Crystal, Space group, Theory, Remark, Result
K4HgP2, No. 166, rev-vdW-DF2, -, "volume of the conventional unit cell (hexagonal axes, Z = 3) 743.1 Å³; volume per atom 35.39 Å³"
V4WCr, No. 123, PBEsol, -, unit cell volume 78.32 Å³; number of formula units Z 1; volume per atom 13.05 Å³
Sn3Si2, No. 160, GFN1-xTB (tight binding), -, volume of the unit cell (hexagonal axes) 861.6 Å³; number of formula units Z 6
tetragonal LiMnO2, I41/amd, r2SCAN+U, -, unit cell volume (32 atoms) 295.7 Å³
Cd4SeTe3, Cc, PBEsol, -, unit cell volume 1045 Å³; number of formula units Z 4
Ag2Cu2TiS4, I-42m, PBEsol, -, cell volume V 341.9 Å³; number of atoms in the cell 18
ZrTiSi2O8, No. 1, MACE-MPA-0 (machine-learned potential), -, unit-cell volume 247.5 Å³; number of atoms in the cell 12; volume per atom 20.62 Å³
LaCuAgGe2, No. 119, PET-OMat-S (machine-learned potential), -, unit-cell volume 198.4 Å³; number of atoms in the cell 10
TiTaW2, No. 216, r2SCAN, -, volume of the conventional unit cell (16 atoms) 261.8 Å³; volume per atom 16.36 Å³
ScYN2, No. 129, PET-OMAD-S (machine-learned potential), -, conventional cell volume (Z = 2) 102.5 Å³; volume per atom 12.82 Å³
BiSc3S2Te4, No. 160, r2SCAN+D3(BJ)-ATM, -, "unit cell volume (hexagonal axes, 30 atoms) 850.9 Å³; volume per atom 28.36 Å³"
KAgGaF6, C2, r2SCAN, -, unit cell volume (Z = 2) 294.3 Å³; volume per atom 16.35 Å³
orthorhombic FeB4, -, PBEsol, -, cell volume V (Z = 2) 70.38 Å³; volume per atom 7.038 Å³
hexagonal WO3, P6/mmm, PBEsol, -, cell volume V (Z = 3) 179.9 Å³; volume per atom 14.99 Å³
TaNb2Te6, No. 12, r2SCAN+rVV10, -, conventional cell volume (Z = 2) 479.2 Å³; volume per atom 26.62 Å³
K2B12H12, No. 202, r2SCAN+rVV10, -, conventional cell volume (104 atoms) 1129 Å³
RbMgP, No. 129, r2SCAN, -, unit-cell volume 160.3 Å³; number of formula units Z 2
Ba12Au6N, R-3, r2SCAN, -, volume of the unit cell (hexagonal axes) 2343 Å³; number of atoms in the cell 57; volume per atom 41.10 Å³
A15 V3Sn, -, PBEsol, -, conventional cell volume 117.7 Å³; number of formula units Z 2
Mg5ZnO6, No. 123, vdW-DF2, -, cell volume 122.1 Å³; number of atoms in the cell 12; volume per atom 10.18 Å³
HfSiSe, No. 129, r2SCAN, -, cell volume (Z = 2) 115.2 Å³
AgCu3Ta4O12, Im-3, r2SCAN, -, volume of the conventional unit cell (40 atoms) 443.2 Å³; volume per atom 11.08 Å³
SrHBr, No. 194, PBE, -, cell volume V 136.4 Å³; number of atoms in the cell 6
Ru2RhPt6, No. 12, r2SCAN, -, volume of the unit cell 265.3 Å³; number of formula units Z 2; volume per atom 14.74 Å³
Mo3S2Se4, No. 8, PET-OMat-S+D3(BJ) (machine-learned potential), -, volume of the conventional unit cell (Z = 2) 339.8 Å³; volume per atom 18.88 Å³
Cs2S3, No. 36, MACE-MPA-0+D3(BJ) (machine-learned potential), -, cell volume V (Z = 4) 686.9 Å³; volume per atom 34.35 Å³
ZrMoTe4, P-6m2, LDA, -, cell volume V 155.7 Å³; number of formula units Z 1; volume per atom 25.95 Å³
NaScH4, No. 63, PET-MAD-S 1.6+D3(BJ) (machine-learned potential), doubtful: it relaxed to a cell whose proportions differ from the given one's by over 8%, cell volume V 253.8 Å³; number of formula units Z 4
La2GeSi, No. 26, r2SCAN, -, conventional cell volume 211.5 Å³; number of formula units Z 2
K2InGaH4, No. 38, PBEsol0, -, unit cell volume (16 atoms) 309.6 Å³
Al2NP, No. 156, PBEsol, -, conventional cell volume 59.77 Å³; number of formula units Z 1
half-Heusler MgCuBi, -, PBE, -, conventional cell volume 266.8 Å³; number of formula units Z 4